At the DFT-r2SCAN level, GaW5 (space group P4/nmm) (non-spin-polarized) shows a ρ of 17.46 g/cm3, a cohesive energy of 7.06 eV per atom and a total DOS at the Fermi energy of 0.439 per eV per atom.

At the r2SCAN+U+rVV10 level, double perovskite cesium sodium iron chloride shows a compression modulus of 27 GPa.

According to r2SCAN+rVV10, C36H34CoN2O6 (space group P-1) has a C 2p electron count per atom (filled states) of 2.7, a centre of gravity of the occupied C 2p states with respect to the top of the valence band of -5.86 eV, an O 2p electron count per atom (filled states) of 4.7 and a centre of gravity of the occupied O 2p states with respect to the top of the valence band of -4.62 eV.

At the DFT-r2SCAN level, Sc3TiAl8 (space group R3m) shows a magnetic polarization J of 0.014 T and a P(EF) of -13 %.

At the r2SCAN+rVV10 level, AuGaI2Br2 (space group P1) shows a hole DOS effective mass of 1.6 m_0, a valence band effective density of states Nv at 300 K of 5.1e+19 per cm³ and an E(VB) − E(VB−1) of 0.23 eV.

At the DFT-r2SCAN level, SrNi3B (space group Imma) shows an elastic constant C44 of 52.3 GPa, an elastic constant C55 of 76.4 GPa and an elastic constant C66 of 43.4 GPa.

According to r2SCAN+rVV10, NiY6Sb2 (space group P-62m) has an unsigned quadrupole coupling constant (QCC) of Sb of 53.4 MHz and a highest Sb NQR frequency of 16.0 MHz.

According to r2SCAN+U, Fe4BaO7 (space group P63/m) (calculated at 600 K) has a lattice thermal conductivity of 2.3 W/(m K), a lattice thermal conductivity κ_pure of isotopically pure material of 2.3 W/(m K), a lattice thermal conductivity at a grain size of 100 nm of 1.9 W/(m K), a phonon thermal diffusivity Dph of 0.78 mm²/s, a CV/V of 2.91 MJ/(m³ K) and a mode-heat-capacity-weighted average anharmonic linewidth as a percentage of frequency of 5.7.

At the an estimate of Ce³⁺'s light (r2SCAN+U ΔSCF and a learned potential's force constants, scaled to measurement) level, CaBaSiO4 (space group P212121) shows an estimated photon energy of 5d → 4f emission from trivalent cerium of 3.08 eV.

According to r2SCANh, Zn16Mg15PbS32 (space group I-4m2) has a heat of formation of -1.29 eV per atom.

According to r2SCAN+U, K2FeSO4F3 (space group Pbcn) has a principal EFG component Vzz at the K site of -1.55 ×10²¹ V/m², a quadrupole asymmetry parameter for potassium of 0.90, an unsigned quadrupole coupling constant (QCC) of K of 2.27 MHz, a highest K NQR frequency of 1.28 MHz, a principal EFG component Vzz at the Fe site of -5.91 ×10²¹ V/m² and a quadrupole asymmetry parameter for iron of 0.74.

According to DFT-r2SCAN, RhNaGeO4 (space group P21/m) has a heat of formation of -1.59 eV per atom.

According to r2SCAN+rVV10, the MgO(001) (rock salt structure)/Cr(110) interface (remark: this method failed a lab check: a work of adhesion's change between two substrates) has a work of separation W_sep of 0.900 J m⁻², an interfacial work of adhesion (bounded above by 2γ of the metal) of 0.896 J m⁻² and an equilibrium contact angle of 136 degrees.

According to DFT-r2SCAN, RhNi2Ti2 (space group P4/mbm) has a resistivity–mean free path product along the worst axis of 11.0 ×10⁻¹⁶ Ω m².

According to DFT-HSE06, a neutral N-site vacancy (site 3 of 8) in ordered In0.125Al0.875N (space group Pm) (cell size N_atoms = 32) (remark: doubtful: the moment doesn't fit the electron count, so bands are partly filled on this k-mesh) has a computed widest band gap in the vicinity of the Fermi level of 2.556 eV, a computed gap between the highest occupied and lowest unoccupied levels of 0.000 eV, a net magnetic moment of the simulation cell (spin only) of 0.750 μ_B and a highest spin magnetic moment among all atomic sites of 0.044 μ_B.

At the DFT-HSE06 level, Ca2CuP2O8 (space group P-1) shows a maximum absolute site-projected moment within Cu spheres of 0.76 μ_B.

According to rev-vdW-DF2, Ni2O3 (nickelic oxide) (space group R-3m) (P = 4.5 GPa) has an atomic volume of 9.5 Å³/atom.

According to DFT-r2SCAN, Zr replacing Ti in GaTi2 (space group I4/mmm) (on 1 of 18 sublattice sites) has a substitution energy E_sub of 0.30 eV.

According to r2SCAN+rVV10, NH4SnSO4F (space group P21/c) has a principal EFG component Vzz at the S site of -2.23 ×10²¹ V/m², a quadrupole asymmetry parameter for sulfur of 0.44, an unsigned quadrupole coupling constant (QCC) of S of 3.75 MHz, a highest S NQR frequency of 1.93 MHz, a principal EFG component Vzz at the F site of 8.16 ×10²¹ V/m² and a quadrupole asymmetry parameter for fluorine of 0.36.

At the r2SCAN+rVV10 level, C14H18I2N2P2 (space group P21) shows a heat of formation of -0.07 eV per atom.

At the r2SCAN+rVV10 with HSE06 band edges level, hexagonal BN(0001) on triclinic HfZrO4(101) [baddeleyite (-101)] shows a valence band lineup (film measured from the substrate) of 1.10 eV and a conduction band lineup (film measured from the substrate) of 1.25 eV.

At the HISS+SOC level, gamma′-AlPt3 (+1.6% (110) biaxial strain) shows an atomic volume of 14.7 Å³/atom.

At the DFT-r2SCAN level, a neutral Zn-site vacancy in ZnInGaO4 (IGZO) (space group Cmcm) (in the zinc-rich limit) shows a formation energy before relaxation of 6.59 eV.

At the r2SCAN+U shifted to the HSE06 gap level, UGaBr5 (space group C2/c) shows a computed absorption onset relative to the band gap of 0.15 eV, a direct absorption edge (α = 10 μm⁻¹) of 3.98 eV, a 589 nm absorption coefficient due to k-conserving transitions of 0.00 per μm and a limiting efficiency of a 0.5-micrometre-thick solar cell based on the direct absorption spectrum of 7.3 %.